Cs2LiGdCl6 elpasolite was studied in r²SCAN+rVV10, where its VBM-referenced center of mass of the occupied Cl 3p partial DOS equals -1.06 eV. Within r²SCAN, BaCuScS3 [Cmcm] is found to have a VBM-referenced center of mass of the occupied S 3p partial DOS of -3.13 eV. ZnGa2Se2S2 [P1] was studied in r²SCAN, where its VBM-referenced center of mass of the occupied Se 4p partial DOS equals -2.18 eV, its sulfur 3p occupation number per atom equals 4.7 and its VBM-referenced center of mass of the occupied S 3p partial DOS equals -2.62 eV. Ba2MgIn2As4 [C2/m] was studied in r²SCAN+rVV10, where its VBM-referenced center of mass of the occupied As 4s partial DOS equals -10.50 eV, its arsenic 4p occupation number per atom equals 4.3 and its VBM-referenced center of mass of the occupied As 4p partial DOS equals -2.50 eV. Cs2PbPoSe [P21/m] was studied in r²SCAN+rVV10, where its VBM-referenced center of mass of the occupied Po 6p partial DOS equals -1.06 eV, its selenium 4p occupation number per atom equals 5.0 and its VBM-referenced center of mass of the occupied Se 4p partial DOS equals -1.22 eV. zero-dimensional perovskite tetracesium lead hexabromide [R-3c] was studied in r²SCAN+rVV10, where its VBM-referenced center of mass of the occupied Br 4p partial DOS equals -1.20 eV. Within r²SCAN+rVV10, elpasolite cesium sodium lanthanum chloride is found to have a VBM-referenced center of mass of the occupied Cl 3p partial DOS of -0.84 eV. Within r²SCAN+rVV10, CsRbSiSeS2 [C2/m] is found to have a VBM-referenced center of mass of the occupied Se 4p partial DOS of -1.14 eV, a sulfur 3p occupation number per atom of 4.9 and a VBM-referenced center of mass of the occupied S 3p partial DOS of -2.09 eV. olivine iron germanium sulfide was studied in r²SCAN, where its VBM-referenced center of mass of the occupied S 3p partial DOS equals -3.84 eV.